DFT results

Task: estimate the PBEsol+DMFT result for vanadium digermanide (VGe₂) [P6₂22, #180].
Answer: electronic heat capacity coefficient γ 8.193 mJ/(mol K²)